DFT results

| Crystal | Symmetry | Case | Functional | Remark | Result |
|---|---|---|---|---|---|
| Y4HfZrP6 | Cmmm | - | HSE | - | bulk modulus 109 GPa |
| bismuth iridate (Bi2Ir2O7) | Fd-3m, No. 227 | (111) facet, terminated by 3 O, with BiIr3 beneath and, on the other side, terminated by 3 O, with O beneath | r²SCAN | - | mean surface energy 1.16 J/m²; mean tensile surface stress averaged over directions 2.1 N/m |
| Zr3Y2Ge4 | P21/c, No. 14 | - | r²SCAN | - | mean Bader charge (Y) 1.58 e; mean Bader charge (Zr) 1.26 e; mean Bader charge (Ge) -1.73 e |
| GaInAg2Se4 | I-4, No. 82 | V_{Se} center, in the growth that favours it most | r²SCAN+rVV10 with HSE06 band edges | further charges may be stable | formation energy with Fermi level in mid gap 1.63 eV |
| KNbO3–SrTiO3 heterointerface, strained to SrTiO3 (001) | - | - | a dielectric-dependent hybrid + spin-orbit coupling | this method failed a lab check: barrier for electrons | electron barrier from the first layer into the second 0.708 eV |
| a-Sn33.33O66.67 (at.%) | - | holes trapped by the film itself, mean over sites | HSE | this method failed its lab check; a learned potential made the glass | transition level above valence band (+2/+1) 1.73 eV; transition level below conduction band (+2/+1) 0.57 eV; transition level above valence band (+1/0) 0.95 eV; transition level below conduction band (+1/0) 1.35 eV; transition level above valence band (+2/0) 1.34 eV; transition level below conduction band (+2/0) 0.96 eV |
| Zn2YLaAs2O2 | P4mm, No. 99 | holes in the valence band | HSE06 + spin-orbit coupling | - | highest power factor over relaxation time (300 K) 14 ×10¹⁰ W/(m K² s); highest power factor over relaxation time (600 K) 41 ×10¹⁰ W/(m K² s); highest power factor over relaxation time (900 K) 66 ×10¹⁰ W/(m K² s) |
| CdAg2O4 | I41/amd, No. 141 | - | r²SCAN | - | field gradient Vzz (Ag) -11.9 ×10²¹ V/m²; field gradient's asymmetry (Ag) 0.36; field gradient Vzz (Cd) -6.66 ×10²¹ V/m²; field gradient's asymmetry (Cd) 0.00; field gradient Vzz (O) -11.0 ×10²¹ V/m²; field gradient's asymmetry (O) 0.01 |
| In4CdAs4S | R3m, No. 160 | V_{In} center, site 3a at 0 0 0.4, in the growth that favours it most | r²SCAN+rVV10 with HSE06 band edges | further charges may be stable | formation energy with Fermi level at valence band top (charge -2) 2.92 eV; formation energy with Fermi level at valence band top (charge -3) 3.59 eV |
| W4PCl11 | P1, No. 1 | - | r²SCAN+U+rVV10 | - | elastic constant (C24) 1.6 GPa; elastic constant (C25) -0.8 GPa; elastic constant (C26) -5.3 GPa; elastic constant (C34) 1.0 GPa; elastic constant (C35) -0.1 GPa; elastic constant (C36) -4.8 GPa |
| InSc3S6 | R3, No. 146 | neutral V_{In} center, In-rich | r²SCAN | - | formation energy 5.00 eV |
| Hf7Bi | I4/mmm | - | r²SCAN | - | interband ε2 (0.5 eV) 63; interband ε2 (0.75 eV) 54; interband ε2 (1 eV) 44; interband ε2 (1.25 eV) 37; interband ε2 (1.5 eV) 28; interband ε2 (2 eV) 18 |